Q: What does r²SCAN shifted to the HSE06 gap give for Ba₂NdSbO₆ (space group R3̄) (remark: 4f levels left out)?
A: The onset of direct absorption at 1 per μm is 6.27 eV, the calculated onset above band gap is 0.54 eV, the onset of direct absorption at 10 per μm is 6.56 eV, the direct absorption at 589 nm is 0.00 per μm and the efficiency of an ideal solar cell 0.5 μm thick by direct absorption is 0.0 %.

Q: What does r²SCAN shifted to the HSE06 gap give for LiScCr₂O₈ (space group I4̄m2)?
A: The onset of direct absorption at 1 per μm is 3.36 eV, the calculated onset above band gap is 0.23 eV, the onset of direct absorption at 10 per μm is 3.91 eV, the direct absorption at 589 nm is 0.00 per μm and the efficiency of an ideal solar cell 0.5 μm thick by direct absorption is 1.8 %.

Q: What does r²SCAN+rVV10 shifted to the HSE06 gap give for C₁₄H₁₄CdN₂O₅ (space group P1̄)?
A: The onset of direct absorption at 1 per μm is 4.68 eV, the calculated onset above band gap is 0.19 eV, the onset of direct absorption at 10 per μm is 4.89 eV, the direct absorption at 589 nm is 0.00 per μm and the efficiency of an ideal solar cell 0.5 μm thick by direct absorption is 0.0 %.

Task: estimate the r²SCAN+rVV10 shifted to the HSE06 gap result for MgF₂·2H₂O (space group C2/m).
Answer: onset of direct absorption at 1 per μm 7.75 eV, calculated onset above band gap 0.05 eV, onset of direct absorption at 10 per μm 9.54 eV, direct absorption at 589 nm 0.00 per μm and efficiency of an ideal solar cell 0.5 μm thick by direct absorption 0.0 %

Q: What does r²SCAN shifted to the HSE06 gap give for Cd2Sn3O8 (space group C2/m)?
A: The onset of direct absorption at 1 per μm is 3.49 eV, the calculated onset above band gap is 0.58 eV, the onset of direct absorption at 10 per μm is 4.28 eV, the direct absorption at 589 nm is 0.00 per μm and the efficiency of an ideal solar cell 0.5 μm thick by direct absorption is 1.4 %.

Q: What does r²SCAN shifted to the HSE06 gap give for langasite-type Sr₃Al₃TaSi₂O₁₄?
A: The onset of direct absorption at 1 per μm is 6.46 eV, the calculated onset above band gap is 0.05 eV, the onset of direct absorption at 10 per μm is 6.47 eV, the direct absorption at 589 nm is 0.00 per μm and the efficiency of an ideal solar cell 0.5 μm thick by direct absorption is 0.0 %.

Task: estimate the r²SCAN shifted to the HSE06 gap result for K₂S₂O₇ (space group C2/c).
Answer: onset of direct absorption at 1 per μm 8.54 eV, calculated onset above band gap 1.04 eV, onset of direct absorption at 10 per μm 9.23 eV, direct absorption at 589 nm 0.00 per μm and efficiency of an ideal solar cell 0.5 μm thick by direct absorption 0.0 %

Task: estimate the r²SCAN+rVV10 shifted to the HSE06 gap result for Cd₃Ga₂Cl₈ (space group C2/m).
Answer: onset of direct absorption at 1 per μm 4.06 eV, calculated onset above band gap 0.49 eV, onset of direct absorption at 10 per μm 4.23 eV, direct absorption at 589 nm 0.00 per μm and efficiency of an ideal solar cell 0.5 μm thick by direct absorption 0.0 %

Q: What does r²SCAN+rVV10 shifted to the HSE06 gap give for Yb₂(C₃H₂O₆)₃·6H₂O (space group R32)?
A: The onset of direct absorption at 1 per μm is 4.29 eV, the calculated onset above band gap is 0.07 eV, the onset of direct absorption at 10 per μm is 8.26 eV, the direct absorption at 589 nm is 0.00 per μm and the efficiency of an ideal solar cell 0.5 μm thick by direct absorption is 0.0 %.

Q: What does r²SCAN+U+rVV10 shifted to the HSE06 gap give for FeSb₂O₃Br₂ (space group P1̄)?
A: The onset of direct absorption at 1 per μm is 3.11 eV, the calculated onset above band gap is 0.24 eV, the onset of direct absorption at 10 per μm is 3.80 eV, the direct absorption at 589 nm is 0.00 per μm and the efficiency of an ideal solar cell 0.5 μm thick by direct absorption is 3.6 %.

Task: estimate the r²SCAN+rVV10 shifted to the HSE06 gap result for C₃H₉N₃O₃ (space group P1̄).
Answer: onset of direct absorption at 1 per μm 6.32 eV, calculated onset above band gap 0.69 eV, onset of direct absorption at 10 per μm 6.41 eV, direct absorption at 589 nm 0.00 per μm and efficiency of an ideal solar cell 0.5 μm thick by direct absorption 0.0 %

Q: What does r²SCAN+U shifted to the HSE06 gap give for KFe₃(HPO₄)₂(H₂PO₄)F₂ (space group C2/c)?
A: The onset of direct absorption at 1 per μm is 3.94 eV, the calculated onset above band gap is 0.10 eV, the onset of direct absorption at 10 per μm is 6.74 eV, the direct absorption at 589 nm is 0.00 per μm and the efficiency of an ideal solar cell 0.5 μm thick by direct absorption is 0.0 %.

Q: What does r²SCAN+U shifted to the HSE06 gap give for Ra₂CuV₂F₁₂ (space group P1)?
A: The onset of direct absorption at 1 per μm is 3.37 eV, the calculated onset above band gap is 0.01 eV, the onset of direct absorption at 10 per μm is 3.49 eV, the direct absorption at 589 nm is 0.00 per μm and the efficiency of an ideal solar cell 0.5 μm thick by direct absorption is 1.3 %.

Q: What does r²SCAN+rVV10 shifted to the HSE06 gap give for Tl2HgBr4 (space group C2/m)?
A: The onset of direct absorption at 1 per μm is 2.97 eV, the calculated onset above band gap is 0.20 eV, the onset of direct absorption at 10 per μm is 3.29 eV, the direct absorption at 589 nm is 0.00 per μm and the efficiency of an ideal solar cell 0.5 μm thick by direct absorption is 5.0 %.

Q: What does r²SCAN+rVV10 shifted to the HSE06 gap give for RbAgCu₂Br₄ (space group I222)?
A: The onset of direct absorption at 1 per μm is 4.09 eV, the calculated onset above band gap is 0.99 eV, the onset of direct absorption at 10 per μm is 4.53 eV, the direct absorption at 589 nm is 0.00 per μm and the efficiency of an ideal solar cell 0.5 μm thick by direct absorption is 0.0 %.

Task: estimate the r²SCAN+rVV10 shifted to the HSE06 gap result for C12H12N6O8 (space group P21/c).
Answer: onset of direct absorption at 1 per μm 3.53 eV, calculated onset above band gap 0.03 eV, onset of direct absorption at 10 per μm 3.53 eV, direct absorption at 589 nm 0.00 per μm and efficiency of an ideal solar cell 0.5 μm thick by direct absorption 1.2 %

Task: estimate the r²SCAN shifted to the HSE06 gap result for NaGaSiF₆ (space group P312).
Answer: onset of direct absorption at 1 per μm 6.32 eV, calculated onset above band gap 0.16 eV, onset of direct absorption at 10 per μm 6.37 eV, direct absorption at 589 nm 0.00 per μm and efficiency of an ideal solar cell 0.5 μm thick by direct absorption 0.0 %

Task: estimate the r²SCAN+rVV10 shifted to the HSE06 gap result for CsCuScCl5 (space group C2/c).
Answer: onset of direct absorption at 1 per μm 3.23 eV, calculated onset above band gap 0.08 eV, onset of direct absorption at 10 per μm 3.43 eV, direct absorption at 589 nm 0.00 per μm and efficiency of an ideal solar cell 0.5 μm thick by direct absorption 2.7 %

Q: What does r²SCAN+rVV10 shifted to the HSE06 gap give for Cs5H3At2 (space group C2/m)?
A: The onset of direct absorption at 1 per μm is 3.81 eV, the calculated onset above band gap is 0.14 eV, the onset of direct absorption at 10 per μm is 4.31 eV, the direct absorption at 589 nm is 0.00 per μm and the efficiency of an ideal solar cell 0.5 μm thick by direct absorption is 0.2 %.

Task: estimate the r²SCAN shifted to the HSE06 gap result for CsNaNbOF₅ (space group Pbcn).
Answer: onset of direct absorption at 1 per μm 6.52 eV, calculated onset above band gap 0.08 eV, onset of direct absorption at 10 per μm 7.40 eV, direct absorption at 589 nm 0.00 per μm and efficiency of an ideal solar cell 0.5 μm thick by direct absorption 0.0 %

Q: What does r²SCAN+rVV10 shifted to the HSE06 gap give for C₁₄H₁₆N₂O₂ (space group P2₁)?
A: The onset of direct absorption at 1 per μm is 4.26 eV, the calculated onset above band gap is 0.04 eV, the onset of direct absorption at 10 per μm is 4.26 eV, the direct absorption at 589 nm is 0.00 per μm and the efficiency of an ideal solar cell 0.5 μm thick by direct absorption is 0.0 %.

Q: What does r²SCAN shifted to the HSE06 gap give for CaEu(OH)2I2 (space group Cm)?
A: The onset of direct absorption at 1 per μm is 3.22 eV, the calculated onset above band gap is 0.42 eV, the onset of direct absorption at 10 per μm is 3.65 eV, the direct absorption at 589 nm is 0.00 per μm and the efficiency of an ideal solar cell 0.5 μm thick by direct absorption is 2.5 %.

Q: What does r²SCAN+rVV10 shifted to the HSE06 gap give for RbKSrH4 (space group I4mm)?
A: The onset of direct absorption at 1 per μm is 4.15 eV, the calculated onset above band gap is 0.09 eV, the onset of direct absorption at 10 per μm is 4.17 eV, the direct absorption at 589 nm is 0.00 per μm and the efficiency of an ideal solar cell 0.5 μm thick by direct absorption is 0.0 %.

Task: estimate the r²SCAN shifted to the HSE06 gap + spin-orbit coupling result for ordered RbI₀.₅Cl₀.₅ (space group R3̄m).
Answer: onset of direct absorption at 1 per μm 4.78 eV, calculated onset above band gap 0.21 eV, onset of direct absorption at 10 per μm 5.88 eV, direct absorption at 589 nm 0.00 per μm and efficiency of an ideal solar cell 0.5 μm thick by direct absorption 0.0 %

Q: What does r²SCAN+rVV10 shifted to the HSE06 gap give for Mg(BF₄)₂ (space group C2/m)?
A: The onset of direct absorption at 1 per μm is 11.12 eV, the calculated onset above band gap is 0.34 eV, the onset of direct absorption at 10 per μm is 11.88 eV, the direct absorption at 589 nm is 0.00 per μm and the efficiency of an ideal solar cell 0.5 μm thick by direct absorption is 0.0 %.

Task: estimate the r²SCAN shifted to the HSE06 gap + spin-orbit coupling result for Rb₂PbCl₄ (space group Pbam).
Answer: onset of direct absorption at 1 per μm 4.10 eV, calculated onset above band gap 0.40 eV, onset of direct absorption at 10 per μm 4.38 eV, direct absorption at 589 nm 0.00 per μm and efficiency of an ideal solar cell 0.5 μm thick by direct absorption 0.0 %

Q: What does r²SCAN shifted to the HSE06 gap give for LaTa₂O₅N (space group P2₁)?
A: The onset of direct absorption at 1 per μm is 3.84 eV, the calculated onset above band gap is 0.19 eV, the onset of direct absorption at 10 per μm is 4.18 eV, the direct absorption at 589 nm is 0.00 per μm and the efficiency of an ideal solar cell 0.5 μm thick by direct absorption is 0.2 %.

Q: What does r²SCAN+U shifted to the HSE06 gap give for SrMn₂O₄ (space group Pbcm)?
A: The onset of direct absorption at 1 per μm is 4.04 eV, the calculated onset above band gap is 0.03 eV, the onset of direct absorption at 10 per μm is 4.20 eV, the direct absorption at 589 nm is 0.00 per μm and the efficiency of an ideal solar cell 0.5 μm thick by direct absorption is 0.0 %.

Task: estimate the r²SCAN+rVV10 shifted to the HSE06 gap result for C₅H₁₁CuNO₇S (space group P2₁).
Answer: onset of direct absorption at 1 per μm 3.49 eV, calculated onset above band gap 0.09 eV, onset of direct absorption at 10 per μm 4.89 eV, direct absorption at 589 nm 0.00 per μm and efficiency of an ideal solar cell 0.5 μm thick by direct absorption 1.1 %

Task: estimate the r²SCAN shifted to the HSE06 gap result for Rb₂TeO₄ (space group C2/m).
Answer: onset of direct absorption at 1 per μm 5.01 eV, calculated onset above band gap 0.41 eV, onset of direct absorption at 10 per μm 5.41 eV, direct absorption at 589 nm 0.00 per μm and efficiency of an ideal solar cell 0.5 μm thick by direct absorption 0.0 %

Q: What does r²SCAN+rVV10 shifted to the HSE06 gap give for C₄H₄Cl₆Ga₂N₂ (space group P2₁/c)?
A: The onset of direct absorption at 1 per μm is 4.12 eV, the calculated onset above band gap is 0.07 eV, the onset of direct absorption at 10 per μm is 4.43 eV, the direct absorption at 589 nm is 0.00 per μm and the efficiency of an ideal solar cell 0.5 μm thick by direct absorption is 0.0 %.

Task: estimate the r²SCAN+rVV10 shifted to the HSE06 gap result for ordered SrSe₀.₅S₀.₅ (space group P4/nmm).
Answer: onset of direct absorption at 1 per μm 3.60 eV, calculated onset above band gap 0.45 eV, onset of direct absorption at 10 per μm 3.91 eV, direct absorption at 589 nm 0.00 per μm and efficiency of an ideal solar cell 0.5 μm thick by direct absorption 0.9 %